Simulation summary

ZnPtF6 [R-3] by hybrid DFT (HSE06) => calculated direct band gap 4.37 eV, calculated band-gap energy (incl. SOC) 4.28 eV, calculated minimum direct band gap with spin-orbit coupling 4.28 eV
Cd₃Zn₄Al₄Se₁₂ [P1] by r²SCANh => calculated direct band gap 2.98 eV, theoretical density 4.72 g cm⁻³, formation energy with respect to competing phases 41 meV/atom
Ca₂Bi₁₀O₁₇ [Cm] by hybrid DFT (HSE06) => calculated direct band gap 2.94 eV, calculated band-gap energy (incl. SOC) 2.77 eV, calculated minimum direct band gap with spin-orbit coupling 2.80 eV
Li₃MoN₃ [Cc] by r²SCANh => calculated direct band gap 3.45 eV, theoretical density 3.25 g cm⁻³, formation energy with respect to competing phases 81 meV/atom
RbK₂PaS₄ [P2/m] by hybrid DFT (HSE06) => calculated direct band gap 2.95 eV, calculated band-gap energy (incl. SOC) 2.52 eV, calculated minimum direct band gap with spin-orbit coupling 2.74 eV
Hg₄As₃P₅ [P1] by hybrid DFT (HSE06) => calculated direct band gap 0.96 eV
Ge₆SiO₈ [P6₃mc] by hybrid DFT (HSE06) => calculated direct band gap 3.69 eV, calculated band-gap energy (incl. SOC) 3.68 eV
Y₂NiRuO₆ [P2₁/c] by r²SCAN+U => calculated direct band gap 0.46 eV
K2CaCl6 [C2/m] by hybrid DFT (HSE06) => calculated direct band gap 4.06 eV, calculated band-gap energy (incl. SOC) 4.03 eV
NaReSiO6 [P312] by DFT (r2SCAN) => calculated direct band gap 2.24 eV
Zn₄TeSe₃ [P4̄3m] by DFT (r2SCAN) => calculated direct band gap 1.56 eV
Ac₂CoPuO₈ [P1̄] by hybrid DFT (HSE06) => calculated direct band gap 2.49 eV
KSbB₂O₆ [Cc] by hybrid DFT (HSE06) => calculated direct band gap 5.24 eV, calculated band-gap energy (incl. SOC) 5.03 eV, calculated minimum direct band gap with spin-orbit coupling 5.24 eV
Na₂AgYBr₆ [R3] by r²SCAN+rVV10 => calculated direct band gap 3.80 eV
K₃Ac₃PaS₈ [R3̄m] by hybrid DFT (HSE06) => calculated direct band gap 2.00 eV
La₆FeGe₂S₁₄ [P3] by hybrid DFT (HSE06) => calculated direct band gap 2.60 eV
NbIrSi [F4̄3m] by hybrid DFT (HSE06) => calculated direct band gap 1.75 eV, calculated band-gap energy (incl. SOC) 1.11 eV, theoretical density 10.15 g cm⁻³, formation energy with respect to competing phases 115 meV/atom
C12H16N6O10 [P-1] by hybrid DFT (HSE06) => calculated direct band gap 4.14 eV, calculated band-gap energy (incl. SOC) 4.05 eV
yttrium indate [P6₃cm] by r²SCAN0 => calculated direct band gap 5.01 eV
CsSrNpCl6 [P-31c] by hybrid DFT (HSE06) => calculated direct band gap 3.84 eV
C₁₄H₂₄N₆Rb₂ [P1̄] by hybrid DFT (HSE06) => calculated direct band gap 1.37 eV, calculated band-gap energy (incl. SOC) 1.36 eV
cubic Hf3N4 [I-43d] by PBE+D3 => calculated direct band gap 1.07 eV; vs observed: band gap 1.8 eV (cubic Th3P4 type, nearly direct; spectroscopy combined with theory, soft X-ray spectroscopy)
Zn₂AlTaN₄ [I4̄] by hybrid DFT (HSE06) => calculated direct band gap 4.61 eV, theoretical density 6.81 g cm⁻³, formation energy with respect to competing phases 5 meV/atom
orthorhombic indium orthovanadate by hybrid DFT (HSE06) => calculated direct band gap 4.70 eV